Computed values

compound & symmetry & system & experimental value & method & remark & B0 [GPa] \\
\hline
Ca₂Ir & #140 & - & - & r²SCAN & - & 56 \\
Ni₅Rh₂Zn & #69 & - & - & r²SCAN & - & 210 \\
Fe₂RhPt & #123 & - & - & r²SCAN & - & 215 \\
elemental lead & #225 & - & bulk modulus = 43 GPa (298 K, isothermal) & MS2 & - & 50 \\
MgFe₆Ge₆ & #191 & - & - & r²SCAN & - & 127 \\
ZrSi2-type LuGe₂ & - & - & - & GGA-PBEsol & - & 84 \\
BaCaAg₄ & #47 & 1/1 SL & - & SevenNet-0 (machine-learned potential) & - & 40 \\
chalcopyrite CuBS₂ & - & - & - & r²SCAN & - & 123 \\
C₁₄H₃₂N₆ & #2 & - & - & r2SCAN+rVV10 & - & 14 \\
HoMn₆Ge₆ & #191 & - & - & r²SCAN & - & 135 \\
BaMg5In2 & Immm & - & - & r²SCAN & - & 36 \\
CaNi₂Ga & #166 & - & - & r²SCAN & - & 102 \\
HfSnSb & #129 & - & - & r²SCAN & - & 96 \\
MnCo3Fe2Ni2 & P-4m2 & - & - & PET-OMat-S (machine-learned potential) & not the ground state & 140 \\
SrPdPt₂ & #166 & - & - & r²SCAN & - & 137 \\
V₂RuN & #160 & - & - & r²SCAN & - & 288 \\
BiRe₂O₆ & #15 & - & - & r²SCAN & - & 163 \\
Y₃ScRh₄ & #123 & - & - & r²SCAN & - & 124 \\
LaNbAl₄ & #216 & - & - & MACE-MPA-0 (machine-learned potential) & - & 102 \\
Pt₆Ge₂Si & #189 & - & - & r²SCAN & - & 204 \\
CaAs₂P & #2 & - & - & r²SCAN & - & 46 \\
Ca₃Ga₂Ge₂ & #12 & - & - & r²SCAN & - & 50 \\
BaB₂S₄ & #9 & - & - & r2SCAN+rVV10 & - & 36 \\
CoPd₄Pt₄ & #139 & - & - & r²SCAN & - & 217 \\